Computed values

Q: What does DFT (r2SCAN) give for La4Pd12Sb (space group Im-3m)?
A: The ρ_calc is 9.86 g cm⁻³, the signed distance to the hull of all other phases (positive above) is -1 meV/atom, the E_coh per atom is 4.83 eV per atom and the density of states at the Fermi energy is 0.23 per eV per atom.

Task: estimate the r2SCAN+D4 result for AuSSb (space group Pca21).
Answer: net magnetization 0.00 μB per atom

Q: What does r2SCAN+U give for Be2VF7 (space group Imma)?
A: The ρ_calc is 1.44 g cm⁻³ and the signed distance to the hull of all other phases (positive above) is 43 meV/atom.

Q: What does hybrid DFT (HSE06) give for CsF6InSi (space group F-43m)?
A: The theoretical bandgap is 5.91 eV.

Q: What does DFT (r2SCAN) give for InLaN3Sc (space group I4mm)?
A: The harmonic mean of the directional hole effective masses is 0.477 mₑ.

Task: estimate the PBEsol+DMFT at 600 K with a fixed double counting result for As2MgMn3 (space group P4/nmm) (double counting: fixed, kelvin: 600).
Answer: DMFT magnetic-ion character of the band-edge states (lesser of the two edge values, 0 if there is no gap or a broad band defines it) 0.0 %

Q: What does hybrid DFT (HSE06) give for clinopyroxene CaGe2O6Zn?
A: The theoretical direct gap Eg^dir is 4.64 eV.

Q: What does DFT (r2SCAN) give for BeCa2PdPt2 (space group C2/m)?
A: The net magnetization is 0.00 μB per atom.

Task: estimate the DFT (PBE) result for Sr3TeO6 (space group R-3).
Answer: ρ_calc 4.84 g cm⁻³, signed distance to the hull of all other phases (positive above) 9 meV/atom and E_coh per atom 4.90 eV per atom

Q: What does PW91 give for Ag5NiSn2 (space group Pmm2)?
A: The electronic density of states near the Fermi level (within about 0.4 eV) is 0.410 states/eV per atom.

Task: estimate the DFT (r2SCAN) result for As3CsNa2Zn3 (space group P63/mcm).
Answer: enthalpy of formation -0.48 eV per atom

Task: estimate the DFT (PBEsol) result for Pd3Sb (space group Cmcm).
Answer: V/N 16.0 Å^3/atom

Task: estimate the RPBE result for L10 AuCu (space group P4/mmm) (+1.5% biaxial strain in the (001) plane).
Answer: electronic density of states near the Fermi level (within about 0.2 eV) 0.264 states/eV per atom and Fermi velocity averaged over the Fermi surface 13.75 10⁵ m/s

Experiment gives Sr2CuO2Cl2 (I4/mmm) a Néel temperature of 256 K (neutron scattering).
Task: estimate the r2SCAN linear response, Monte Carlo result for strontium copper oxychloride (space group I4/mmm).
Answer: Néel point calculated by the linear-response method 202 K

Task: estimate the hybrid DFT (HSE06) result for HfO4Sn (space group I41/amd).
Answer: theoretical bandgap 4.12 eV

Q: What does DFT (PBEsol) give for cadmium thioaluminate (space group Fd-3m) (in the ZnAl2S4 lattice)?
A: The ⟨dNN⟩ is 2.370 Å and the Cd-site bond length averaged over the 4 nearest neighbours is 2.395 Å.

Task: estimate the DFT (LDA) result for InAlSb2 (space group P-4m2) (-2.25% biaxial strain in the (001) plane, other dimensions held).
Answer: ΔE vs. the undeformed cell 12.10 meV/atom and mean biaxial stress (tension positive) -2.910 GPa

Task: estimate the DFT (r2SCAN) result for BeN2W (space group R3m).
Answer: enthalpy of formation -0.91 eV per atom

Q: What does DFT (PBEsol) give for NaHgF2 (space group R-3m)?
A: The electronic density of states near the Fermi level (within about 0.2 eV) is 0.259 states/eV per atom, the Fermi velocity averaged over the Fermi surface is 3.627 10⁵ m/s, the elastic tensor component C11 is 44.23 GPa, the elastic tensor component C12 is 27.03 GPa, the elastic tensor component C13 is 33.06 GPa and the elastic tensor component C33 is 158.7 GPa.

Task: estimate the DFT (r2SCAN) result for B2DyRe (space group Pnma).
Answer: bulk modulus B0 217 GPa

Task: estimate the DFT (PBE) result for B2Ir5Mg2P (space group P4/mbm).
Answer: enthalpy of formation -0.47 eV per atom

Task: estimate the PET-OMAD-S (machine-learned potential) result for Y3ScSb4 (space group Pm-3m).
Answer: V/N 27.7 Å^3/atom

Q: What does DFT (r2SCAN) give for MoNaO6V (space group P-1)?
A: The net magnetization is 0.00 μB per atom.

Q: What does DFT (r2SCAN) give for As2Mg2Zn (space group P3m1)?
A: The net magnetization is 0.00 μB per atom.